Computed values

Task: estimate the DFT-PBEsol result for SrCd3Au4 in P3m1.
Answer: conventional cell volume (8 atoms) 175.3 Å³

Task: estimate the DFT-r2SCAN result for Gd2Ni17 in P63/mmc.
Answer: cell volume V 467.8 Å³ and number of formula units Z 2

Q: What does DFT-r2SCAN give for SrC4O4 in I-4m2?
A: The unit cell volume (Z = 2) is 248.2 Å³.

Task: estimate the LAK result for LiBaP in P-6m2.
Answer: volume of the unit cell 77.55 Å³ and number of formula units Z 1

Q: What does HSE06+D3(BJ) give for 2H-TaSe2 in P63/mmc?
A: The unit-cell volume is 124.1 Å³ and the number of formula units Z is 2.

Q: What does DFT-PBEsol give for Cs2SeS2 in Cmc21?
A: The unit cell volume is 664.8 Å³ and the number of formula units Z is 4.

Task: estimate the PET-MAD-S 1.6 (machine-learned potential) result for ZnCdGeSe4 in I-4.
Answer: cell volume 371.8 Å³ and number of formula units Z 2

Task: estimate the r2SCANh result for Bi2ZrO5 in Pnma.
Answer: cell volume V (Z = 4) 425.0 Å³

Task: estimate the PET-MAD-S 1.6 (machine-learned potential) result for In4AlAs4Sb in R3m.
Answer: volume of the unit cell (hexagonal axes) 853.7 Å³ and number of formula units Z 3

Task: estimate the DFT-r2SCAN result for LaNiAuAl2 in P4/nmm.
Answer: unit cell volume (Z = 2) 192.9 Å³

Q: What does MACE-MPA-0 (machine-learned potential) give for TaIr2 in Fd-3m?
A: The unit-cell volume is 383.8 Å³ and the number of atoms in the cell is 24.

Task: estimate the DFT-PBEsol result for Na6ZnSe4 in P63mc.
Answer: volume of the unit cell 529.2 Å³ and number of atoms in the cell 22

Task: estimate the MACE-MPA-0 (machine-learned potential) result for In2BNP2 in Cm.
Answer: conventional cell volume 207.9 Å³ and number of formula units Z 2

Task: estimate the r2SCAN+U result for Co2MnSiO6 in P2/c.
Answer: unit cell volume 237.2 Å³ and number of formula units Z 2

Task: estimate the MACE-MPA-0+D3(BJ) (machine-learned potential) result for YTaO4 in P-4m2.
Answer: volume of the unit cell 68.61 Å³, number of atoms in the cell 6 and volume per atom 11.44 Å³

Q: What does SevenNet-l3i5 (machine-learned potential) give for CrMnSTe in P3m1?
A: The volume of the conventional unit cell (4 atoms) is 74.84 Å³.